First-principles data

r²SCAN+SOC run on Ba2Pd6SiAs (R-3m) finished: mean density of states in a window of roughly ±0.2 eV centred on EF = 0.405 states/eV per atom
optPBE-vdW run on tetragonal Ta4ZrC5(001) surface (I4/mmm), 11.2 Å film finished: mean density of states in a window of roughly ±0.2 eV centred on EF = 0.529 states/eV per atom
vdW-DF3-opt1 run on tetragonal ZnCr4 (I4/m) finished: mean density of states in a window of roughly ±0.2 eV centred on EF = 0.854 states/eV per atom
hybrid DFT (HSE06) run on PdNi5 (P-62m), (10-10) surface, 15.1 Å film finished: mean density of states in a window of roughly ±0.2 eV centred on EF = 0.245 states/eV per atom, spin polarization near EF = -0.98 %, largest local magnetic moment (spin contribution) = 1.033 μ_B
DFT (r2SCAN) run on orthorhombic Al3PtRhRu (Amm2) finished: mean density of states in a window of roughly ±0.2 eV centred on EF = 0.204 states/eV per atom
AM05 run on Y2AuGe (Amm2) finished: mean density of states in a window of roughly ±0.2 eV centred on EF = 0.528 states/eV per atom, mean Fermi velocity ⟨vF⟩ = 3.343 10⁵ m/s
DFT-PBEsol run on tetragonal SnAuCu (I4/mmm), +3% biaxial strain in the (001) plane, other dimensions held finished: mean density of states in a window of roughly ±0.2 eV centred on EF = 0.320 states/eV per atom, energy difference ΔE with respect to the unstrained lattice = 19.40 meV/atom, direction-averaged in-plane stress σip (positive for tension) = 5.329 GPa
DFT (r2SCAN) run on orthorhombic V3C2N (Immm), +1% biaxial strain in the (001) plane finished: mean density of states in a window of roughly ±0.2 eV centred on EF = 0.626 states/eV per atom, energy difference ΔE with respect to the unstrained lattice = 3.591 meV/atom, direction-averaged in-plane stress σip (positive for tension) = 6.517 GPa
hybrid DFT (HSE06) run on orthorhombic Cu4TiAgPt4 (Pmmm) finished: mean density of states in a window of roughly ±0.2 eV centred on EF = 0.307 states/eV per atom
MS-PBEl run on tetragonal AuLiZr2 (P4/mmm) finished: mean density of states in a window of roughly ±0.2 eV centred on EF = 1.044 states/eV per atom, mean Fermi velocity ⟨vF⟩ = 3.763 10⁵ m/s
DFT-PBEsol run on NiCo2Ge2 (P4/mbm) finished: mean density of states in a window of roughly ±0.2 eV centred on EF = 0.707 states/eV per atom
DFT (r2SCAN) run on orthorhombic TaZrHf2Si2 (Fmm2) finished: mean density of states in a window of roughly ±0.2 eV centred on EF = 0.397 states/eV per atom, ħω_p (directional average) = 3.449 eV, ρ0λ averaged over transport directions = 20.11 10⁻¹⁶ Ω m²
DFT (r2SCAN) run on orthorhombic Fe4EuCaSi4 (Cmmm), -2% biaxial strain in the (010) plane finished: mean density of states in a window of roughly ±0.2 eV centred on EF = 0.581 states/eV per atom, spin polarization near EF = 61.20 %, largest local magnetic moment (spin contribution) = 6.665 μ_B
DFT-PBEsol run on Ru2ZrSi2, slab cut parallel to the (100) plane, about 8 Å thick (on the ordered crystal's own axes), with Ni for the outermost Ru finished: mean density of states in a window of roughly ±0.2 eV centred on EF = 0.751 states/eV per atom, spin polarization near EF = 3.75 %, largest local magnetic moment (spin contribution) = 0.134 μ_B
DFT-PBEsol run on cubic Ir7Os (Fm-3m) finished: mean density of states in a window of roughly ±0.2 eV centred on EF = 0.854 states/eV per atom
DFT-PBEsol run on orthorhombic Cr3C2 (chrome carbide) (Cmcm), +2% biaxial strain in the (001) plane finished: mean density of states in a window of roughly ±0.2 eV centred on EF = 0.717 states/eV per atom, energy difference ΔE with respect to the unstrained lattice = 11.88 meV/atom, direction-averaged in-plane stress σip (positive for tension) = 11.00 GPa
hybrid DFT (HSE06) run on SrPtAl2 (R3m) finished: mean density of states in a window of roughly ±0.2 eV centred on EF = 0.436 states/eV per atom, mean Fermi velocity ⟨vF⟩ = 6.108 10⁵ m/s
DFT (r2SCAN) run on tetragonal PdLaSi (I41md) finished: mean density of states in a window of roughly ±0.2 eV centred on EF = 0.558 states/eV per atom
HSE12s run on rhombohedral Cu5Ir (R32) finished: mean density of states in a window of roughly ±0.2 eV centred on EF = 0.281 states/eV per atom
DFT (r2SCAN) run on orthorhombic Au4Pd3La2 (Fmmm), -3% biaxial strain in the (100) plane, other dimensions held finished: mean density of states in a window of roughly ±0.2 eV centred on EF = 0.373 states/eV per atom, energy difference ΔE with respect to the unstrained lattice = 35.75 meV/atom, direction-averaged in-plane stress σip (positive for tension) = -10.30 GPa
DFT (r2SCAN) run on YHfCu4 (P4/mmm) finished: mean density of states in a window of roughly ±0.2 eV centred on EF = 0.388 states/eV per atom
DFT-PBEsol run on V3Ni (Pm-3n), -2% uniaxial strain along [111] finished: mean density of states in a window of roughly ±0.2 eV centred on EF = 1.457 states/eV per atom, energy difference ΔE with respect to the unstrained lattice = 3.514 meV/atom, uniaxial stress σ (positive in tension) = -4.500 GPa
WC run on BaCu2Sn (R-3m) finished: mean density of states in a window of roughly ±0.2 eV centred on EF = 0.397 states/eV per atom, mean Fermi velocity ⟨vF⟩ = 6.059 10⁵ m/s
DFT-PBEsol run on tetragonal Ni2CoTa (P4/mmm) finished: mean density of states in a window of roughly ±0.2 eV centred on EF = 0.218 states/eV per atom, mean Fermi velocity ⟨vF⟩ = 3.148 10⁵ m/s, polycrystalline shear modulus in the Voigt-Reuss-Hill approximation = 127.8 GPa, polycrystalline Young's modulus (Hill) = 328.5 GPa, C11 = 378.1 GPa, C12 = 207.1 GPa
DFT (LDA) run on cubic SnPtMgLi (F-43m) finished: mean density of states in a window of roughly ±0.2 eV centred on EF = 0.264 states/eV per atom, mean Fermi velocity ⟨vF⟩ = 9.875 10⁵ m/s
optB88-vdW run on rhodplumsite (Pb2Rh3S2) finished: mean density of states in a window of roughly ±0.2 eV centred on EF = 0.519 states/eV per atom
r²SCAN+D3(BJ) run on trigonal PbGe3C2 (P3m1), -2.25% biaxial strain in the (11-20) plane, other dimensions held finished: mean density of states in a window of roughly ±0.2 eV centred on EF = 0.101 states/eV per atom
optB88-vdW run on rhombohedral ZrTaC2 (R3m), on the lattice of TaNbC2 finished: mean density of states in a window of roughly ±0.2 eV centred on EF = 0.438 states/eV per atom, mean Fermi velocity ⟨vF⟩ = 3.780 10⁵ m/s
MS-B86bl run on orthorhombic Cu2GeTe3 (copper germanium telluride) (Imm2) finished: mean density of states in a window of roughly ±0.2 eV centred on EF = 0.165 states/eV per atom
DFT (LDA) run on cubic Rh3Pu (Pm-3m), +3.6% biaxial strain in the (111) plane, other dimensions held finished: mean density of states in a window of roughly ±0.2 eV centred on EF = 4.849 states/eV per atom, mean Fermi velocity ⟨vF⟩ = 0.844 10⁵ m/s
DFT-PBEsol run on monoclinic Ni6Fe5Cr(100) surface (C2/m), 6.1 Å film (remark: doubtful) finished: mean density of states in a window of roughly ±0.2 eV centred on EF = 0.965 states/eV per atom, spin polarization near EF = -45.18 %, largest local magnetic moment (spin contribution) = 2.700 μ_B
vdW-DF-C09 run on cubic GaAuLaCa (F-43m) finished: mean density of states in a window of roughly ±0.2 eV centred on EF = 0.632 states/eV per atom, mean Fermi velocity ⟨vF⟩ = 4.880 10⁵ m/s, polycrystalline shear modulus in the Voigt-Reuss-Hill approximation = 25.45 GPa, polycrystalline Young's modulus (Hill) = 67.32 GPa, C11 = 83.18 GPa, C12 = 53.22 GPa